Simulation summary

When Ti$_{2}$Se$_{3}$Te (space group P3m1) is calculated with rev-vdW-DF2, the unit cell volume is 139.9 Å³ and the number of atoms in the cell is 6.
We ran r2SCAN on TiIn3 (space group I4/mmm) and found that its cell volume V is 168.1 Å³ and its number of atoms in the cell is 8.
We ran PBEsol on YInN2 (space group P21/m) and found that its unit cell volume (16 atoms) is 215.8 Å³.
When Mg2PdAl (space group P63/mmc) is calculated with r2SCAN, the volume of the unit cell is 143.9 Å³ and the number of formula units Z is 2.
When Pb2SiS4 (space group P21) is calculated with PBE, the volume of the conventional unit cell (14 atoms) is 382.1 Å³ and the volume per atom is 27.29 Å³.
When Ga$_{4}$AsP$_{3}$ (space group Amm2) is calculated with r2SCAN, the cell volume is 351.9 Å³, the number of formula units Z is 2 and the volume per atom is 21.99 Å³.
We ran MACE-MPA-0 (machine-learned potential) on ruthenium dioxide (space group I4$_{1}$/amd) and found that its cell volume (12 atoms) is 150.1 Å³.
We ran r2SCAN on SmPt2Zn3 (space group No. 191) and found that its volume of the unit cell is 104.2 Å³, its number of atoms in the cell is 6 and its volume per atom is 17.37 Å³.